Formula  System  Functional  Remark  Result
lanthanum-hafnium-oxygen glass (18.2 at.% La, 18.2 at.% Hf and 63.6 at.% O)  hafnium-site titanium  HSE  this method missed its lab check; a learned potential made the glass; only 3 of 6 sites gave a value  standard deviation over sites of the vertical charge transition level above the VBM, charge -2 to -1 0.23 eV
amorphous HfAl2O5  In on Hf's site  HSE  this method missed its lab check; a learned potential made the glass  standard deviation over sites of the vertical charge transition level above the VBM, charge 0 to -1 0.46 eV; standard deviation over sites of the vertical charge transition level above the VBM, charge -2 to -1 0.86 eV; standard deviation over sites of the vertical charge transition level above the VBM, charge -3 to -2 0.47 eV
amorphous ZrO2  interstitial N  HSE  this method missed its lab check; a learned potential made the glass; only 2 of 6 sites gave a value  standard deviation over sites of the vertical charge transition level above the VBM, charge +1 to 0 0.49 eV